{"compound": "tetragonal BaCaMg", "space_group": "#107", "method": "GGA-PBEsol", "cell volume V [Å³]": 237.8, "number of formula units Z": 2, "volume per atom [Å³]": 39.63}
{"compound": "cubic MoCd6", "space_group": "#225", "method": "GGA-PBEsol", "cell volume V [Å³]": 586.1, "number of formula units Z": 4}